Pt12In3Ge [P4/mmm] was studied in DFT-r2SCAN, where its unit cell volume (16 atoms) equals 254.7 Å³. Within PET-OMat-S (machine-learned potential), RuAu5 [Cmmm] is found to have a unit cell volume of 207.9 Å³ and a number of formula units Z of 2. Within SevenNet-l3i5 (machine-learned potential), Rb$_2$LiYBr$_6$ elpasolite [Fm$\bar{3}$m] is found to have a unit cell volume of 1370 Å³ and a number of atoms in the cell of 40. Sr2CdGeN [P21/m] was studied in vdW-DF2, where its unit cell volume equals 272.4 Å³ and its number of atoms in the cell equals 10.